HSE06 gives CaAl2Ge2 (calcium aluminum germanide) (space group P-3m1) a calculated energy gap of 0.00 eV.
LDA predicts that AlInGa2PSb3 (space group P1) has a calculated energy gap of 0.00 eV.